{"compound": "ZnHfO3", "space_group": "R-3c", "method": "r²SCAN", "volume of the unit cell (hexagonal axes) [Å³]": 353.7, "number of formula units Z": 6}
{"compound": "Ir3Si", "space_group": "P4/mbm", "method": "r²SCAN", "volume of the unit cell [Å³]": 109.4, "number of atoms in the cell": 8, "volume per atom [Å³]": 13.68}
{"compound": "Pb2HgS3", "space_group": "Immm", "method": "PET-OMat-S (machine-learned potential)", "volume of the unit cell [Å³]": 303.9, "number of formula units Z": 2}
{"compound": "Pd7InTe2", "space_group": "I4/mmm", "method": "r²SCAN", "volume of the unit cell [Å³]": 365.4, "number of formula units Z": 2}
{"compound": "Ba2Ir2Al7In", "space_group": "P2/m", "method": "MACE-MPA-0 (machine-learned potential)", "volume of the unit cell [Å³]": 269.8, "number of formula units Z": 1}
{"compound": "W3MoSe8", "space_group": "Pmm2", "method": "GFN1-xTB (tight binding)", "volume of the unit cell (12 atoms) [Å³]": 228.5}
{"compound": "CdZnAs4", "space_group": "F222", "method": "r2SCAN+rVV10", "volume of the unit cell (24 atoms) [Å³]": 549.6, "volume per atom [Å³]": 22.90}
{"compound": "Cd4ZnS5", "space_group": "Cmc2_1", "method": "r²SCAN", "volume of the unit cell [Å³]": 963.6, "number of formula units Z": 4, "volume per atom [Å³]": 24.09}
{"compound": "Y2ZrP3", "space_group": "P-3m1", "method": "r²SCAN", "volume of the unit cell (Z = 1) [Å³]": 127.1}
{"compound": "Ba2TiSnO6", "space_group": "P4mm", "method": "r²SCAN", "volume of the unit cell (10 atoms) [Å³]": 135.6}
{"compound": "PtPd2Ga", "space_group": "Fmmm", "method": "PBEsol", "volume of the unit cell [Å³]": 467.2, "number of formula units Z": 8, "volume per atom [Å³]": 14.60}
{"compound": "BaSr3V2O8", "space_group": "Amm2", "method": "PBEsol", "volume of the unit cell [Å³]": 371.8, "number of formula units Z": 2}
{"compound": "V3Ru2", "space_group": "P4/mmm", "method": "MACE-MPA-0 (machine-learned potential)", "volume of the unit cell [Å³]": 135.5, "number of atoms in the cell": 10}
{"compound": "TbWO4Br", "space_group": "P-1", "method": "r²SCAN", "volume of the unit cell [Å³]": 503.4, "number of atoms in the cell": 28}
{"compound": "calcium zirconium borate (CaZr(BO3)2)", "space_group": "R-3", "method": "r²SCAN", "volume of the unit cell (hexagonal axes, 30 atoms) [Å³]": 340.5}
{"compound": "Ti5Nb", "space_group": "Cmmm", "method": "r²SCAN", "volume of the unit cell (12 atoms) [Å³]": 212.5, "volume per atom [Å³]": 17.71}
{"compound": "Ta2Os4IrPt", "space_group": "I4/mmm", "method": "PBE", "volume of the unit cell (16 atoms) [Å³]": 243.2, "volume per atom [Å³]": 15.20}
{"compound": "Y2SSe2", "space_group": "Immm", "method": "PBEsol", "volume of the unit cell [Å³]": 268.0, "number of atoms in the cell": 10}
{"compound": "Sr2MnO4", "space_group": "I4/mmm", "method": "r²SCAN", "volume of the unit cell [Å³]": 178.8, "number of atoms in the cell": 14, "volume per atom [Å³]": 12.77}
{"compound": "1T-PdSe2", "space_group": "P-3m1", "method": "r2SCAN+rVV10", "volume of the unit cell [Å³]": 59.69, "number of atoms in the cell": 3}
{"compound": "Ti2Mo2Ge3Si5", "space_group": "Amm2", "method": "PBEsol", "volume of the unit cell [Å³]": 339.3, "number of formula units Z": 2, "volume per atom [Å³]": 14.14}
{"compound": "CaYLi2In2", "space_group": "P-3m1", "method": "r²SCAN", "volume of the unit cell [Å³]": 151.8, "number of formula units Z": 1}
{"compound": "ordered Hf0.25Zr0.75Se3", "space_group": "Cm", "method": "r2SCAN+rVV10", "volume of the unit cell [Å³]": 766.6, "number of atoms in the cell": 32}
{"compound": "HfZr4C2O3", "space_group": "R-3m", "method": "PBE", "volume of the unit cell (hexagonal axes, 30 atoms) [Å³]": 377.7}